Within DFT (r2SCAN), Sc3Mg2Ag4 (space group P-3m1) is found to have a number of 3d electrons per scandium atom in filled states of 2.0, a scandium 3d band centre (filled states only, Fermi level at zero) of -1.43 eV, a number of 4d electrons per silver atom in filled states of 9.8 and a silver 4d band centre (filled states only, Fermi level at zero) of -5.28 eV.

Within r2SCAN with hybrid band edges, amorphous Tb1O0.91N0.39 on 4H-SiC (remark: a learned potential made the glass; 4f levels left out) is found to have a valence-band edge of 4H-SiC above that of Tb1O0.91N0.39 of 0.225 eV.

Within r2SCAN+rVV10, Bi15MoAs8S12 (space group P3m1) is found to have a shear modulus of 26 GPa and a Young's modulus of elasticity of 65 GPa.

VTe2 (space group P63mc) (under 1 GPa) was studied in DFT (LDA) (remark: doubtful), where its magnetic moment equals 0.00 μB/atom.

RbNa2ScBr6 (space group R3) was studied in r2SCAN+rVV10, where its average Rb Bader charge equals 0.85 e, its average Na Bader charge equals 0.88 e, its average Sc Bader charge equals 1.95 e and its average Br Bader charge equals -0.76 e.

CsYVCl6 (space group P312) was studied in r2SCAN+U+rVV10, where its E_form equals -2.22 eV per atom.

A neutral vacant Ga site in CuGaTeSe (space group Cc) (under gallium-rich conditions) was studied in r2SCAN+rVV10, where its formation energy of the unrelaxed defect equals 2.48 eV.

Rb2Sb2OF10 (space group P21/c) was studied in r2SCAN shifted to the HSE06 gap, where its direct absorption onset at α = 1 μm⁻¹ equals 6.59 eV, its computed offset of the absorption onset above the band gap equals 0.31 eV, its direct absorption onset at α = 10 μm⁻¹ equals 7.40 eV, its direct optical absorption coefficient α at λ = 589 nm equals 0.00 per μm and its ideal solar conversion efficiency of a 0.5 micron thick PV cell without phonon-assisted absorption equals 0.0 %.

Within r2SCAN shifted to the HSE06 gap, CsNaPuO3 (space group P21/m) is found to have a n(589 nm) at 28° from the a axis of 1.77, a refractive index at 589 nm at 48° to the c axis of 1.97 and a b-axis refractive index at 589 nm of 2.02.

ZrSe3 (space group P21/m) was studied in r2SCAN+rVV10 and r2SCAN, where its average LO phonon energy equals 27 meV.

Within DFT (r2SCAN), a neutral vacant Fe site in Fe3Ga4 (space group C2/m) (4i, frac. coords. 0.49 0 0.31, μ_Fe at the Fe-rich limit) is found to have a formation energy of 0.68 eV.

Sc2CoAu (space group P4/mmm) was studied in DFT (r2SCAN), where its NN Sc–Au separation equals 2.85 Å and its NN Sc–Co separation equals 2.85 Å.

Within r2SCAN+rVV10, AgBi2SnS5 (space group Cmc21) is found to have an orbital-resolved DOS at E_F for Ag 4d (eV⁻¹ per Ag atom) of 0.071, an orbital-resolved DOS at E_F for Bi 6s (eV⁻¹ per Bi atom) of 0.004, an orbital-resolved DOS at E_F for Bi 6p (eV⁻¹ per Bi atom) of 0.18, an orbital-resolved DOS at E_F for Sn 5s (eV⁻¹ per Sn atom) of 0.54, an orbital-resolved DOS at E_F for Sn 5p (eV⁻¹ per Sn atom) of 0.18 and an orbital-resolved DOS at E_F for S 3p (eV⁻¹ per S atom) of 0.23.

TlCaBr3 (space group Cmcm) was studied in r2SCAN+rVV10, where its hole effective mass along the a axis equals 2.0 m0, its hole effective mass along the b axis equals 2.6 m0 and its m_h* along c equals 3.0 m0.

a film of TiAl(101) [P4/mmm] on ZrSi2(021) [Cmcm] was studied in r2SCAN+rVV10, where its work of separation W_sep equals 3.16 J/m^2, its d_min (film–substrate) equals 2.38 Å and its ΔΦ (TiAl relative to ZrSi2) equals -0.48 eV.

Within DFT (r2SCAN), RbBi(SCN)4 (space group P21212) is found to have a vibrational Helmholtz free energy at 50 K of 82 meV/atom, a vibrational Helmholtz free energy at 100 K of 78 meV/atom, a vibrational Helmholtz free energy at 200 K of 61 meV/atom, a vibrational Helmholtz free energy at 298 K of 35 meV/atom, a vibrational Helmholtz free energy at 600 K of -77 meV/atom and a vibrational Helmholtz free energy at 1000 K of -278 meV/atom.